Computed values

Calculations on a vacancy on the aluminum sublattice in lanthanum aluminate (LaAlO3) (Cmcm) (4c site (0, 0.41, 0.25)) with r2SCAN with HSE06 band edges yield a full width at half maximum of the emission band at 300 K for electron capture at charge -2 of 0.71 eV. With r2SCAN with HSE06 band edges, we obtain for a nitrogen-on-oxygen substitution in aragonite calcium carbonate (Pnma) (Wyckoff 8d, x = 0.09, y = 0.03, z = 0.82) (remark: further charges may be stable) a full width at half maximum of the emission band at 300 K for electron capture at charge 0 of 0.86 eV. With r2SCAN with HSE06 band edges, we obtain for a chlorine-on-oxygen substitution in bodieite (Bi2(SO4)(TeO3)2) (crystallographic site 8f, atomic coordinates (0.2, 0.27, 0.62)) (remark: further charges may be stable) a luminescence band width at 300 K for capture of a hole by the defect with charge 0 of 0.68 eV. Calculations on tellurium on the molybdenum site in ZnMoTeO6 (P21212) with r2SCAN+rVV10 with HSE06 band edges yield a luminescence band width at 300 K for capture of a hole by the defect with charge -2 of 0.46 eV.